Task: estimate the PBE result for MnSnF6 (R-3, No. 148).
Answer: conventional cell volume (hexagonal axes, Z = 3) 391.4 Å³

Task: estimate the PBEsol result for LiHg2TlTe4 (Fmm2, No. 42).
Answer: conventional cell volume (Z = 4) 1086 Å³

Q: What does PET-OMat-S (machine-learned potential) give for TaCu2 (Immm, No. 71) (remark: doubtful: it relaxed to a cell whose proportions differ from the given one's by over 8%)?
A: The conventional cell volume is 84.01 Å³ and the number of atoms in the cell is 6.

Q: What does r2SCAN give for Ni6Cu3Ga2Si (I4/mmm, No. 139)?
A: The conventional cell volume is 266.9 Å³ and the number of atoms in the cell is 24.

Q: What does PBE+U give for K6MnO4 (P63mc, No. 186)?
A: The conventional cell volume is 437.6 Å³, the number of atoms in the cell is 22 and the volume per atom is 19.89 Å³.

Q: What does HSE06 give for NaHfS2 (R-3m, No. 166)?
A: The conventional cell volume (hexagonal axes) is 232.2 Å³, the number of formula units Z is 3 and the volume per atom is 19.35 Å³.

Q: What does r²SCANh+SOC give for Sr4Ta2O9 (P63/m, No. 176)?
A: The conventional cell volume is 468.2 Å³ and the number of atoms in the cell is 30.

Task: estimate the LDA result for Mg3NF3 (Pm-3m, No. 221).
Answer: conventional cell volume (Z = 1) 71.84 Å³

Task: estimate the EAM (force field) result for Co3Pt5 (Pmm2, No. 25).
Answer: conventional cell volume (8 atoms) 108.5 Å³

Task: estimate the r2SCAN result for Tc7Ni9 (I4/mmm).
Answer: conventional cell volume (Z = 2) 388.8 Å³

Task: estimate the PBE+U result for Gd3Pd7P4 (C2/m, No. 12).
Answer: conventional cell volume (28 atoms) 480.2 Å³

Q: What does r²SCAN+rVV10 give for Li2CaC (Fm-3m, No. 225)?
A: The conventional cell volume (Z = 4) is 189.8 Å³.

Task: estimate the SevenNet-0 (machine-learned potential) result for LuNbO4 (P-4m2).
Answer: conventional cell volume (Z = 1) 67.27 Å³

Task: estimate the r²SCAN+rVV10 result for K3Ba2PaS6 (C2/m, No. 12).
Answer: conventional cell volume (Z = 2) 721.7 Å³

Q: What does PET-OMat-S (machine-learned potential) give for Au6AgAl2 (Fmmm)?
A: The conventional cell volume is 622.0 Å³ and the number of formula units Z is 4.

Task: estimate the BLYP result for Mg3Zn2CdO6 (Pm).
Answer: conventional cell volume 159.8 Å³, number of formula units Z 1 and volume per atom 13.32 Å³

Q: What does r2SCAN give for RaRh2 (P4332)?
A: The conventional cell volume (12 atoms) is 312.0 Å³.

Task: estimate the r²SCAN+rVV10 result for Sc2Zr3O9 (C2/m, No. 12).
Answer: conventional cell volume 755.4 Å³, number of atoms in the cell 56 and volume per atom 13.49 Å³

Q: What does PBEsol give for Cu4Ni2Sn3Sb3 (R32, No. 155)?
A: The conventional cell volume (hexagonal axes) is 643.3 Å³, the number of formula units Z is 3 and the volume per atom is 17.87 Å³.

Q: What does r²SCAN+rVV10 give for RuAsSe (P21/c, No. 14)?
A: The conventional cell volume (Z = 4) is 209.9 Å³ and the volume per atom is 17.49 Å³.

Task: estimate the PBEsol result for Ba2SrCaS4 (Cmmm, No. 65).
Answer: conventional cell volume 455.6 Å³ and number of formula units Z 2

Q: What does r2SCAN give for Hf6IrGa2 (Cmcm, No. 63)?
A: The conventional cell volume is 716.8 Å³ and the number of formula units Z is 4.

Q: What does PET-OMat-S (machine-learned potential) give for SiSn (P63mc, No. 186)?
A: The conventional cell volume is 335.8 Å³, the number of formula units Z is 6 and the volume per atom is 27.98 Å³.

Q: What does r²SCAN+U give for Sr3Fe3W2O12 (C2, No. 5)?
A: The conventional cell volume (40 atoms) is 493.2 Å³.

Q: What does PBEsol give for MnCoB2 (I-4m2, No. 119)?
A: The conventional cell volume is 124.8 Å³ and the number of atoms in the cell is 16.

Q: What does MACE-MPA-0 (machine-learned potential) give for Ba4IrS6 (R-3c, No. 167)?
A: The conventional cell volume (hexagonal axes) is 1850 Å³ and the number of formula units Z is 6.

Task: estimate the r2SCAN result for Sr4CoFeN4 (Cm).
Answer: conventional cell volume (Z = 2) 361.4 Å³

Q: What does r²SCAN+rVV10 give for CaAuNiGe2 (I-4m2, No. 119)?
A: The conventional cell volume is 181.5 Å³ and the number of atoms in the cell is 10.

Task: estimate the HISS+SOC result for Nb5Tl (Cmmm, No. 65).
Answer: conventional cell volume (12 atoms) 220.1 Å³

Q: What does MACE-MPA-0 (machine-learned potential) give for Mn2NiMoO6 (R3, No. 146)?
A: The conventional cell volume (hexagonal axes, Z = 3) is 341.3 Å³.

Q: What does PBEsol give for Ga2NAs (P-4m2, No. 115)?
A: The conventional cell volume (Z = 1) is 65.63 Å³.

Q: What does rev-vdW-DF2 give for WMo2ReTe8 (Pmm2)?
A: The conventional cell volume (12 atoms) is 304.4 Å³.